First-principles data

According to DFT-r2SCAN, orthorhombic hexavanadium tridecaoxide (013) in Fmmm (outermost layer a half layer of O, subsurface O and O) has an outer atoms move out from slab middle (O) of 0.21 Å.
According to DFT-r2SCAN, orthorhombic tin tetraborate (110) in Pmn21 (outermost layer O, subsurface Sn) has an outer atoms move out from slab middle (O) of -0.05 Å.
According to DFT-r2SCAN, orthorhombic CoPt (001) in Pmma (outermost layer Co, subsurface Pt) has an outer atoms move out from slab middle (Co) of -0.20 Å.
At the DFT-r2SCAN level, orthorhombic NdGeSi (011) in Imma (outermost layer Nd, subsurface Si) shows an outer atoms move out from slab middle (Nd) of -0.39 Å.